DFT results

Compound & Space group & Method & Remark & Result \\
\hline
Sc6PtSe2 & P-62m, hexagonal & PET-OMAD-S (machine-learned potential) & - & volume of the conventional unit cell 176.4 Å³; number of atoms in the cell 9; volume per atom 19.60 Å³ \\
Th2N2SeBr & Cmce & r2SCAN & - & unit cell volume (Z = 8) 1008 Å³ \\
La12ThAl3N6 & P4/mmm, tetragonal & r2SCAN & - & unit cell volume (22 atoms) 541.2 Å³; volume per atom 24.60 Å³ \\
KTaSiS5 & P-1, triclinic & r2SCAN & - & unit cell volume (Z = 2) 392.3 Å³ \\
BaLaGeSn & Amm2 & SevenNet-0 (machine-learned potential) & doubtful: it relaxed to a cell whose proportions differ from the given one's by over 8% & volume of the unit cell (Z = 2) 271.6 Å³; volume per atom 33.95 Å³ \\
Hf3B4 & Immm, orthorhombic & PBEsol & - & unit cell volume (Z = 2) 159.6 Å³ \\
tetragonal Mo2B & I4/mcm & MACE-MPA-0 (machine-learned potential) & - & volume of the unit cell 144.3 Å³; number of formula units Z 4 \\
rutile SnO2 & P42/mnm & PET-OMAD-S+D3(BJ) (machine-learned potential) & - & conventional cell volume (6 atoms) 72.08 Å³ \\
MnPtSe2 & P-3m1, trigonal & LDA & - & cell volume 67.47 Å³; number of formula units Z 1 \\
TmAgSn & P63mc, hexagonal & r²SCAN+rVV10 & - & unit cell volume 135.8 Å³; number of atoms in the cell 6 \\
CsNi3S4 & P6/mmm, hexagonal & r2SCAN & - & unit cell volume (Z = 1) 187.5 Å³ \\
YVN2 & P63/mmc & optB88-vdW & - & cell volume V (Z = 2) 90.19 Å³ \\
HfPdMn & I4mm, tetragonal & HISS & - & unit cell volume 106.1 Å³; number of atoms in the cell 6; volume per atom 17.69 Å³ \\
Ag2TaNbO6 & Fm-3m, cubic & PBEsol & - & unit cell volume (40 atoms) 493.5 Å³ \\
NiCu2 & I4/mmm, tetragonal & PBEsol & - & conventional cell volume (Z = 2) 65.76 Å³ \\
K2LuCuI6 & Fm-3m, cubic & PBE & - & volume of the conventional unit cell 1613 Å³; number of atoms in the cell 40; volume per atom 40.33 Å³ \\